SiO2 (space group P6222); DFT-PBE; unit-cell volume: 125.7 Å³; number of atoms in the cell: 9
wurtzite InP; GFN1-xTB (tight binding); unit-cell volume (Z = 2): 106.8 Å³
Ga₄TeS₃H₄ (space group P1); PET-OMat-S+D3(BJ) (machine-learned potential); unit-cell volume: 239.8 Å³; number of formula units Z: 1; volume per atom: 19.99 Å³
Rb₂KTlI₄ (space group P2/m); DFT-HSE06; unit-cell volume (Z = 1): 386.9 Å³
BaPtCuAl (space group R3m); DFT-r2SCAN; unit-cell volume (hexagonal axes): 281.8 Å³; number of formula units Z: 3
2H-CuAlO₂; DFT-r2SCAN; unit-cell volume (Z = 2): 79.20 Å³; volume per atom: 9.900 Å³
BaPt₅Sb₃ (space group Cmcm); DFT-r2SCAN; unit-cell volume: 786.6 Å³; number of atoms in the cell: 36
LaIrGe (space group P6̄m2); DFT-PBE; unit-cell volume: 68.13 Å³; number of atoms in the cell: 3
HfTiN₂ (space group P4/mmm); DFT-PBEsol; unit-cell volume (4 atoms): 41.78 Å³; volume per atom: 10.45 Å³
Sc₅CuAs₃ (space group P6₃/mcm); DFT-PBE; unit-cell volume (18 atoms): 332.3 Å³; volume per atom: 18.46 Å³
In3GaAsP3 (space group Pm); DFT-PBEsol; unit-cell volume: 197.5 Å³; number of formula units Z: 1; volume per atom: 24.68 Å³
LaNi5H7 (space group P63mc); DFT-r2SCAN; unit-cell volume: 211.9 Å³; number of formula units Z: 2
AuCd₅ (space group P2₁/m); DFT-r2SCAN; unit-cell volume (Z = 2): 252.0 Å³
Sc₂Ti₄GeO₁₃ (space group Cm); DFT-r2SCAN; unit-cell volume (Z = 4): 937.6 Å³
AuSb (space group Fm3̄m); PET-MAD-S 1.6 (machine-learned potential); unit-cell volume: 186.1 Å³; number of atoms in the cell: 8
LuSc2AlO6 (space group R3); mBEEF (remark: doubtful: the cell isn't fully relaxed); unit-cell volume (hexagonal axes): 343.1 Å³; number of formula units Z: 3
TaNb₃Ni₄Pt₄ (space group Pmm2); DFT-PBEsol; unit-cell volume: 170.3 Å³; number of atoms in the cell: 12
YGeS (space group P4/nmm); DFT-r2SCAN; unit-cell volume: 125.6 Å³; number of atoms in the cell: 6
Ba2Cu2ThS5 (space group C2/m); DFT-r2SCAN; unit-cell volume: 480.6 Å³; number of formula units Z: 2
AlSb (space group I4̄m2); r²SCAN+D3(BJ); unit-cell volume (Z = 2): 91.00 Å³
CaIrZn2 (space group Cmcm); DFT (LDA); unit-cell volume (16 atoms): 274.6 Å³
Nb3Ir4Ge4 (space group Immm); SevenNet-l3i5 (machine-learned potential); unit-cell volume: 357.7 Å³; number of atoms in the cell: 22; volume per atom: 16.26 Å³
CdCuSe2 (space group R3m); DFT-PBEsol; unit-cell volume (hexagonal axes, Z = 3): 281.2 Å³; volume per atom: 23.43 Å³
MoRuNiSi₃ (space group R3m); MACE-MPA-0 (machine-learned potential); unit-cell volume (hexagonal axes, Z = 3): 270.3 Å³
BaSrGa₂Se₅ (space group C2/c); DFT-r2SCAN; unit-cell volume: 2105 Å³; number of atoms in the cell: 72
InGa₂Al₃As₆ (space group Cm); DFT-PBEsol; unit-cell volume (24 atoms): 568.0 Å³
CsCl-type LaMg; MACE-MPA-0 (machine-learned potential); unit-cell volume (2 atoms): 62.32 Å³
fcc Pt; DFT-PBEsol; unit-cell volume (4 atoms): 59.90 Å³
Ga₂Al₃N₂As₃ (space group R3m); PET-MAD-S 1.6 (machine-learned potential); unit-cell volume (hexagonal axes, Z = 3): 528.1 Å³
InVO₃ (space group P2/c); r²SCAN+U; unit-cell volume: 229.2 Å³; number of formula units Z: 4; volume per atom: 11.46 Å³
PtCu2Al (space group F-43m); vdW-DF-C09; unit-cell volume: 208.6 Å³; number of atoms in the cell: 16; volume per atom: 13.04 Å³
Ca2CdO3 (space group Immm); DFT-HSE06; unit-cell volume (Z = 2): 163.1 Å³